Crystal & Space group & Method & Single-crystal elastic constant C11 [GPa] & Single-crystal elastic constant C12 [GPa] & Single-crystal elastic constant C13 [GPa] & Single-crystal elastic constant C33 [GPa] & Single-crystal elastic constant C44 [GPa] & Single-crystal elastic constant C66 [GPa] \\
\hline
RuNi$_{4}$Y$_{2}$Ge$_{3}$ & No. 115 & r²SCAN & 211 & 83.6 & 123 & 200 & 62.3 & 50.1 \\